Simulation summary

V3Si contact to ZnTe(110) / r2SCAN with HSE06 band edges (remark: this method failed a lab check: a barrier's change between two contacts on one III–V crystal; this method failed a lab check: a barrier's change between two nitrides or other such compounds on Si or Ge) / Schottky barrier to the conduction band: 0.93 eV / Schottky barrier to the valence band: 1.03 eV
Pd2InF8 [C2/m] / HSE06 hybrid DFT / ΔE_f: -1.74 eV/atom
Y7GeS5 [Cmcm] / r2SCAN meta-GGA / electronic density of states at the Fermi level N(E_F): 0.48 per eV per atom
orthorhombic BaPdH4 [Cmcm] / HSE06 hybrid DFT / calculated band gap E_g: 0.00 eV